First-principles data

At the r²SCAN+rVV10 level, ScAsS₃ (space group Pnma) shows a heat capacity at constant volume (50 K) of 25.5 J/(mol K), a heat capacity at constant volume (100 K) of 61.5 J/(mol K), a heat capacity at constant volume (200 K) of 100.0 J/(mol K), a heat capacity at constant volume (298 K) of 112.5 J/(mol K), a heat capacity at constant volume (600 K) of 121.5 J/(mol K) and a heat capacity at constant volume (1000 K) of 123.5 J/(mol K).